Simulation summary

With r²SCAN+rVV10, we obtain for In<sub>3</sub>I<sub>2</sub>Cl (C2/m, monoclinic) a magnetic moment of 0.00 μB/formula unit.
Calculations on Os<sub>3</sub>PtCu (P-3m1, trigonal) with r2SCAN meta-GGA yield a magnetic moment of 0.00 μB/formula unit.
With HSE06 hybrid DFT, we obtain for ScIrCoSn (F-43m, cubic) (remark: other calculations of this phase find no net moment) a magnetic moment of 1.09 μB/formula unit.
Calculations on Bi<sub>2</sub>Ge<sub>3</sub>Te<sub>6</sub> (R3m, rhombohedral) with r²SCAN+rVV10 yield a magnetic moment of 0.00 μB/formula unit.
With r²SCAN+rVV10, we obtain for PuCl<sub>4</sub>F (I4/m, tetragonal) a magnetic moment of 0.00 μB/formula unit.
Calculations on Mg<sub>2</sub>PdAl<sub>3</sub> (R-3m, rhombohedral) with r2SCAN meta-GGA yield a magnetic moment of 0.00 μB/formula unit.
Calculations on CrAl<sub>8</sub> (I4/mmm, tetragonal) with r²SCAN+rVV10 yield a magnetic moment of 3.09 μB/formula unit.
Calculations on Hf<sub>9</sub>Ta<sub>10</sub>O<sub>16</sub>H<sub>13</sub> (I-4m2, tetragonal) with r²SCAN+rVV10 yield a magnetic moment of 0.00 μB/formula unit.
Calculations on AuNiO2 (R-3m) with HISS (remark: doubtful: the cell isn't fully relaxed) yield a magnetic moment of 1.58 μB/formula unit.
Calculations on Mn3Co3Ni2 (P4mm) with rSCAN (remark: another spin order may be lower) yield a magnetic moment of 17.16 μB/formula unit.
Calculations on Mn<sub>3</sub>CoO<sub>4</sub> (R-3m, rhombohedral) with DFT (PBEsol) (remark: another spin order may be lower) yield a magnetic moment of 15.88 μB/formula unit.
Calculations on Ca<sub>3</sub>Sc<sub>2</sub>O<sub>6</sub> (C2/m, monoclinic) with r2SCAN meta-GGA yield a magnetic moment of 0.00 μB/formula unit.
Calculations on LaNiSbO<sub>6</sub> (P312, trigonal) with r²SCAN+rVV10 yield a magnetic moment of 0.00 μB/formula unit.
With r²SCAN+rVV10, we obtain for RaSrSb (Pnma, orthorhombic) a magnetic moment of 1.0 μB/formula unit.
With r²SCAN+U, we obtain for Br6 Ce1 Li2 Rb1 (R-3) a magnetic moment of 1.0 μB/formula unit.
With r2SCAN meta-GGA, we obtain for LaPdGe<sub>2</sub> (Cmcm, orthorhombic) a magnetic moment of 0.00 μB/formula unit.
With r²SCANh, we obtain for SrO (P4/nmm, tetragonal) a magnetic moment of 0.00 μB/formula unit.
Calculations on SnSi<sub>2</sub>O<sub>5</sub> (Pna2<sub>1</sub>, orthorhombic) with r²SCAN+rVV10 yield a magnetic moment of 0.00 μB/formula unit.
With HSE06+D3, we obtain for Li2SrBiI (R-3m) a magnetic moment of 0.00 μB/formula unit.
With r2SCAN meta-GGA, we obtain for LiGdS<sub>2</sub> (R-3m, rhombohedral) a magnetic moment of 0.00 μB/formula unit.
Calculations on ThCo (Cmcm) with r2SCAN meta-GGA yield a magnetic moment of 0.00 μB/formula unit.
Calculations on Nb<sub>2</sub>V<sub>2</sub>Au<sub>3</sub> (P3m1, trigonal) with mTASK (remark: not the ground state; doubtful) yield a magnetic moment of 3.90 μB/formula unit.
With r2SCAN meta-GGA, we obtain for NiFe (Pm-3m, cubic) a magnetic moment of 3.78 μB/formula unit.
Calculations on CrRh<sub>2</sub>Pt<sub>8</sub> (C2/m, monoclinic) with r2SCAN meta-GGA yield a magnetic moment of 0.53 μB/formula unit.
Calculations on Ge2ClF3 (C2221) with r²SCAN+rVV10 yield a magnetic moment of 0.00 μB/formula unit.
Calculations on LiSr6Al6SbO18 (R-3) with r2SCAN meta-GGA yield a magnetic moment of 0.00 μB/formula unit.
With r²SCAN+U+rVV10, we obtain for Co<sub>3</sub>(AsO<sub>4</sub>)<sub>2</sub>·8H<sub>2</sub>O (C2/m, monoclinic) (remark: the magnetic order is undecided) a magnetic moment of 3.00 μB/formula unit.
With r2SCAN meta-GGA, we obtain for Rb2CuVO4 (F-43m) a magnetic moment of 0.00 μB/formula unit.
Calculations on V<sub>2</sub>BC (Cmcm, orthorhombic) with r2SCAN meta-GGA yield a magnetic moment of 0.00 μB/formula unit.
With r²SCAN+U+rVV10, we obtain for Fe<sub>3</sub>SbO<sub>6</sub> (P-3, trigonal) a magnetic moment of 0.00 μB/formula unit.
Calculations on L12 FePd<sub>3</sub> with r²SCAN+SOC yield a magnetic moment of 4.40 μB/formula unit.
With r2SCAN meta-GGA, we obtain for TiNbGaC (R-3m, rhombohedral) a magnetic moment of 0.00 μB/formula unit.